DFT results

| Formula | Space group | Method | Result |
|---|---|---|---|
| MgIn5Se8 | F-43m | r2SCAN+rVV10 | mean Bader basin volume (Mg) 7.2 Å³; mean Bader basin volume (In) 18.4 Å³; mean Bader basin volume (Se) 33.8 Å³ |
| PbGaF5 | C2/c | DFT (r2SCAN) | mean Bader basin volume (Pb) 22.2 Å³; mean Bader basin volume (Ga) 6.5 Å³; mean Bader basin volume (F) 15.4 Å³ |